Calculated properties

r2SCAN+rVV10 run on C4H14Br4N2Pb (P-1) finished: electron mass within layers = 0.34 m_e, electron density of states mass = 1.4 m_e, effective density of conduction states at 300 K = 4e+19 per cm³, distance to the next conduction band = 0.15 eV, hole mass = 0.59 m_e, hole mass within layers = 0.48 m_e
r2SCAN+U+rVV10 run on MnAlCl6 (C2) finished: electron mass within layers = 2.7 m_e, electron density of states mass = 2.4 m_e, effective density of conduction states at 300 K = 9e+19 per cm³, distance to the next conduction band of its spin = 4.95 eV, distance to the conduction bottom of the other spin = 2.69 eV, hole mass = 2.8 m_e
r2SCAN+rVV10 run on Gd2Sc2BI5 (C2/m) finished: electron mass within layers = 1.5 m_e, electron density of states mass = 4.0 m_e, effective density of conduction states at 300 K = 2e+20 per cm³, distance to the next conduction band of its spin = 0.02 eV, hole mass = 1.2 m_e, hole mass within layers = 0.83 m_e
r2SCAN+rVV10 run on BaH2At (Fmmm) finished: electron mass within layers = 0.43 m_e, electron density of states mass = 0.98 m_e, effective density of conduction states at 300 K = 2.4e+19 per cm³, distance to the next conduction band = 0.52 eV, hole mass = 0.80 m_e, hole mass within layers = 2.7 m_e